| crystal | space group | system | method | remark | result |
|---|---|---|---|---|---|
| CaGeAs2 | I-42d | - | PET-OMat-S+D3(BJ) (machine-learned potential) | doubtful: the cell is unstable against strain in DFT | elastic stiffness coefficient c11 117.4 GPa; elastic stiffness coefficient c12 46.73 GPa; elastic stiffness coefficient c13 31.83 GPa; elastic stiffness coefficient c33 32.82 GPa; elastic stiffness coefficient c44 10.98 GPa |
| CdInPS | R3m | - | r2SCAN + spin-orbit coupling | - | conductivity-to-relaxation-time ratio (undoped, a direction, 600 K) 5e-05 ×10¹⁸ per Ω m s; conductivity-to-relaxation-time ratio (undoped, a direction, 900 K) 0.0041 ×10¹⁸ per Ω m s; σ_c/τ (undoped, 600 K) 4.1e-05 ×10¹⁸ per Ω m s; σ_c/τ (undoped, 900 K) 0.0034 ×10¹⁸ per Ω m s |
| calcium hydride iodide | P4/nmm | atomically thin sheet, 1 layer thick | r2SCAN+D3(BJ) | - | surface electron affinity 2.47 eV |
| NiFeTa4O12 | Cmmm | - | r2SCAN+U | - | linear pressure coefficient of E_g -14.1 meV/GPa; calculated hydrostatic deformation potential of the gap (dE_g/dlnV) 2.91 eV; volume dependence of the magnetic moment, ∂ln m/∂ln V 0.07; bulk modulus B 207 GPa |
| ordered Al0.25In0.75N | P-43m | - | DFT (r2SCAN) | - | density ρ 6.284 g/cc; average nearest-neighbour interatomic distance 2.008 Å; unit-cell parameter a 4.834 Å; avg. distance from Al to its 4 NNs 1.917 Å; avg. distance from In to its 4 NNs 2.158 Å |
| BaTeF6 | P21/c | - | DFT (r2SCAN) | - | incompressibility 34 GPa |
| monolayer PtSe2 on Hf(0001) | - | - | r2SCAN+rVV10 | - | unrelaxed W_sep 2.460 J/m²; monolayer–substrate separation 2.241 Å; work function Φ of the contact 4.551 eV; VL shift on addition of the two-dimensional layer 0.403 eV |
| AlGeSb | P-3m1 | - | hybrid DFT (HSE06) | - | incompressibility 56 GPa |
| CeHf7O16 | P-1 | T = 600 K | DFT (r2SCAN) | - | lattice thermal conductivity along the a axis within a single 100 nm grain 2.8 W/mK; single-grain lattice thermal conductivity κ_l (b axis, 100 nm grain) 2.7 W/mK; κ_L along c in a single 100 nm grain 2.5 W/mK |
| CaTi2O4-type magnesium chromite | - | - | PBEsol+DMFT | not the ground state | largest lasting magnetic moment of any d shell in the paramagnetic regime 2.897 Bohr magnetons; max. d-shell μ_inst 3.039 Bohr magnetons |
| YBe3As3 | R-3 | - | DFT (r2SCAN) | - | Y-site V_zz -1.21 ×10²¹ V/m²; quadrupole asymmetry parameter for yttrium 0.00; Be-site V_zz -0.102 ×10²¹ V/m²; quadrupole asymmetry parameter for beryllium 0.29; modulus of the beryllium nuclear quadrupole coupling e²Qq/h 0.130 MHz; highest Be NQR frequency 0.066 MHz |
| KNaTe | Pnma | Nd replacing Na (NdNa), growth conditions giving the lowest defect formation energy | r2SCAN+rVV10 with HSE06 band edges | further charges may be stable | formation energy in the +2 charge state with the Fermi level at the valence band maximum -2.76 eV; formation energy in the +1 charge state with the Fermi level at the valence band maximum -0.68 eV; formation energy in the 0 charge state with the Fermi level at the valence band maximum 2.10 eV |
| La2Au2In | P4/mbm | - | DFT (r2SCAN) | - | incompressibility 72 GPa |
| CaNiAg | Imma | - | DFT (r2SCAN) | - | number of electrons in occupied 3d states per Ni atom 9.1; occupied Ni 3d band center relative to the Fermi level -1.29 eV; number of electrons in occupied 4d states per Ag atom 9.8; occupied Ag 4d band center relative to the Fermi level -5.33 eV |
| TiRuAl5 | P4/mmm | - | DFT (PBEsol) | - | softest optical mode frequency at q = 0 (negative if unstable) 172.4 cm^-1; phonon resistivity ρ_ph perpendicular to c at T = 300 K 16.31 μΩ·cm; phonon-induced electrical resistivity in the c direction at 300 K 15.46 μΩ·cm; total EPC strength λ 0.304; electron mean free path (EMFP) at 300 K 8.490 nm |
| Pd3Zn4 | Immm | - | DFT (r2SCAN) | - | stiffness coefficient c44 86.8 GPa; stiffness coefficient c55 61.1 GPa; stiffness coefficient c66 84.2 GPa |